{"formula": "Ba2Ru3B5", "sg": "C2", "xc": "r²SCAN", "Ba 5p orbital occupancy per atom": 5.9, "occupied Ba 5p band centre relative to EF [eV]": -13.40, "Ru 4d orbital occupancy per atom": 7.2, "occupied Ru 4d band centre relative to EF [eV]": -2.97, "B 2p orbital occupancy per atom": 2.5, "occupied B 2p band centre relative to EF [eV]": -3.89}
{"formula": "AlZnPt2Co2Ti2", "sg": "No. 115", "xc": "r2SCAN+SOC", "orbital magnetic moment of platinum with spins along the a axis [μB]": 0.003}
{"formula": "Sr2MgAs2", "sg": "Cmc21", "case": "O on As's site, site 4a at 0 0.17 0.73, in the growth that favours it most", "xc": "r2SCAN+rVV10 with HSE06 band edges", "ΔEf(q = +1) with the Fermi energy at the VBM [eV]": 0.55, "ΔEf(q = 0) with the Fermi energy at the VBM [eV]": 1.90, "ΔEf(q = -1) with the Fermi energy at the VBM [eV]": 3.66, "ΔEf(q = -2) with the Fermi energy at the VBM [eV]": 5.62, "ΔEf(q = -3) with the Fermi energy at the VBM [eV]": 8.05}
{"formula": "In7Au4La3", "sg": "No. 12", "xc": "r²SCAN", "plasma frequency [eV]": 3.28, "√⟨v_F²⟩ [×10⁵ m/s]": 5.29, "product of resistivity and mean free path [×10⁻¹⁶ Ω m²]": 25.6, "lowest free-carrier plasma energy [eV]": 2.49, "largest principal plasma frequency [eV]": 3.97, "product of resistivity and electron mean free path along the most favourable axis [×10⁻¹⁶ Ω m²]": 17.0}
{"formula": "Sb2AsSe2", "sg": "C2/m", "xc": "r2SCAN+rVV10", "electric field gradient Vzz at As [×10²¹ V/m²]": -9.66, "asymmetry parameter of the electric field gradient at As": 0.67, "unsigned quadrupole coupling constant (QCC) of As [MHz]": 72.6, "highest As NQR frequency [MHz]": 38.9}
{"formula": "TcTl2Br4Cl2", "sg": "No. 12", "xc": "r2SCAN+rVV10", "spacing between the uppermost valence band and the next one of like spin [eV]": 0.00}
{"formula": "RhIrLaAs2", "sg": "No. 67", "xc": "r2SCAN+SOC", "density of states N(E) averaged over approximately EF ± 0.4 eV [states/eV per atom]": 0.574}
{"formula": "Zr18.18Al18.18O63.64 glass", "case": "substitutional Ti on the Zr site, site-averaged, EF = E_VBM, chemical potentials referenced to ω-Ti and ω-Zr", "xc": "r²SCAN", "remark": "the same calculation in HSE06 failed its lab check; a learned potential made the glass", "ΔEf (charge state +1) [eV]": 1.30, "ΔEf (charge state 0) [eV]": 1.39, "ΔEf (charge state -1) [eV]": 4.50, "ΔEf (charge state -2) [eV]": 8.58}
{"formula": "trigonal ZrSe2 (0001) grown on hexagonal WSe2 (0001)", "xc": "r2SCAN+rVV10 with HSE06 band edges", "valence band discontinuity ΔEv (positive if higher in ZrSe2) [eV]": -0.561, "conduction band discontinuity ΔEc (positive if higher in ZrSe2) [eV]": -1.13}
{"formula": "Al2SrTe4", "sg": "No. 125", "xc": "r²SCAN", "cell volume per atom [Å3/atom]": 33.8}
{"formula": "RuSrO4", "sg": "No. 88", "xc": "r²SCAN", "electric field gradient Vzz at Sr [×10²¹ V/m²]": -2.13, "asymmetry parameter of the electric field gradient at Sr": 0.00, "unsigned quadrupole coupling constant (QCC) of Sr [MHz]": 15.7, "highest Sr NQR frequency [MHz]": 2.61, "electric field gradient Vzz at Ru [×10²¹ V/m²]": 4.96, "asymmetry parameter of the electric field gradient at Ru": 0.00}
{"formula": "Mg6LaSr5", "sg": "No. 71", "xc": "r²SCAN", "electric field gradient Vzz at La [×10²¹ V/m²]": -1.31, "asymmetry parameter of the electric field gradient at La": 0.85, "unsigned quadrupole coupling constant (QCC) of La [MHz]": 6.54, "highest La NQR frequency [MHz]": 1.29}
{"formula": "Ru2Gd2O7", "sg": "No. 227", "xc": "r²SCAN", "average linear coefficient of thermal expansion (CTE) at 100 K [×10⁻⁶ K⁻¹]": 3.6, "average linear coefficient of thermal expansion (CTE) at 200 K [×10⁻⁶ K⁻¹]": 6.2, "average linear coefficient of thermal expansion (CTE) at room temperature [×10⁻⁶ K⁻¹]": 7.6, "average linear coefficient of thermal expansion (CTE) at 400 K [×10⁻⁶ K⁻¹]": 8.3, "average linear coefficient of thermal expansion (CTE) at 500 K [×10⁻⁶ K⁻¹]": 8.6, "average linear coefficient of thermal expansion (CTE) at 700 K [×10⁻⁶ K⁻¹]": 9.0}
{"formula": "TeCl3", "sg": "No. 8", "case": "pressure: 6 GPa", "xc": "DFT-LDA", "lowest optical phonon frequency at Γ (imaginary shown as negative) [1/cm]": 67.21}
{"formula": "Pd2OCl2", "sg": "No. 141", "case": "(101) surface, half a layer of Pd termination above Cl, from the bulk band edges", "xc": "r²SCAN", "valence band maximum below the vacuum level [eV]": 6.35}
{"formula": "AlGa2Sb3", "sg": "No. 25", "xc": "HSE", "calculated Eg [eV]": 1.03}